DFT results

r²SCAN run on La2NiPt6Ge [C2/m] finished: energy above the convex hull = 86 meV per atom, cohesive energy of the solid = 5.89 eV atom⁻¹, density of states at the Fermi energy = 0.40 per eV per atom, band-structure Sommerfeld coefficient γ_band = 9.3 mJ/(mol K²), calculated density = 13.16 g cm⁻³, heat of formation with spin-orbit effects included = -0.808 eV atom⁻¹
a learned potential, harmonic, on a structure that the potential relaxed and DFT didn't run on BeY6I12 [#148] finished: first phononic band gap edge ratio from a machine-learned interatomic potential (upper/lower, 1 when there is no gap) = 1.11, vibrational zero-point energy calculated with a machine learning force field = 21.4 meV per atom, MLIP vibrational entropy S_vib at 298 K = 882 J/(mol K)
PET-MAD, harmonic, at constant volume, on a structure that the potential relaxed and DFT didn't run on RuRh2Te6 [#12] finished: harmonic vibrational heat capacity at T = 298 K using a machine-learning force field (MLFF) = 215.1 J/(mol K)
PBEsol+DMFT run on CoIr2Zr4 [#166], P = 16 GPa finished: Sommerfeld coefficient = 20.349 mJ/(mol K²)